Calculated properties

| Compound | Space group | Method | Remark | Result |
|---|---|---|---|---|
| Y2Pt2In | Immm | PET-OMat-S (machine-learned potential) | - | formation energy per atom -1.04 eV per atom |
| Sr2Pt2Ga | Immm | r²SCAN | - | number of 5d electrons per platinum atom in filled states 9.3; barycentre of the filled part of the Pt 5d band referenced to the Fermi energy -3.17 eV; number of 4s electrons per gallium atom in filled states 1.5; barycentre of the filled part of the Ga 4s band referenced to the Fermi energy -6.46 eV; number of 4p electrons per gallium atom in filled states 2.6; barycentre of the filled part of the Ga 4p band referenced to the Fermi energy -2.81 eV |
| In–Ge–Te glass (14 at.% In, 11 at.% Ge and 75 at.% Te) | - | r²SCAN+rVV10 | a learned potential made the glass; its conductivities tend to be high | glass-limit thermal conductivity at 300 K from Cahill's formula 0.24 W/m·K; high-temperature minimum thermal conductivity (Cahill model) 0.25 W/m·K; longitudinal sound velocity v_l 2.28 km/s; transverse speed of sound 1.23 km/s |
| Mg2In3CrS8 | R-3m | r²SCAN | - | minimum Mg–S interatomic distance 2.43 Å; minimum Cr–S interatomic distance 2.47 Å; minimum In–S interatomic distance 2.59 Å |
| In2S5 | Cc | r²SCAN+rVV10 | - | modulus of rigidity (G) 13.8 GPa; modulus of elasticity in tension 36.1 GPa; Poisson's ratio σ 0.30; D_calc 3.92 g cm⁻³; bulk modulus 30.2 GPa; A^U 0.89 |
| WRh4Pt4 | P1 | r²SCAN | - | unscreened free-carrier plasma energy ħω_p 3.85 eV; smallest principal Drude plasma energy ħω_p 3.34 eV; negative of the ratio of the real to the imaginary part of the permittivity at 633 nm 0.50; solar absorptance at zero transmittance 24 %; daylight transmittance of a 10 nm film 10 %; hyperbolic bandwidth 0.00 eV |
| MgRhCuSn | F-43m | BEEF-vdW | without LO-TO splitting | highest phonon wavenumber at q = 0 (without LO–TO splitting) 251 cm⁻¹ |
| ordered Al0.5In0.5O | I4mm | MACE-MPA-0 (machine-learned potential) | - | lowest optical-branch frequency at the BZ center (negative for an imaginary mode) 180.8 cm⁻¹ |